DFT results

compound  symmetry  functional  result  experimental value
MgZr2Co3  P4/mmm  DFT (r2SCAN)  log moment slope with log volume 1.12; hydrostatic bulk modulus 104 GPa  -
trigonal Tl2Se  P-3m1  rev-vdW-DF2  energy of formation -0.34 eV/atom  Tl2Se (phase not stated): formation enthalpy -94.1 kJ/mol, or -0.325 eV/atom (298.15 K)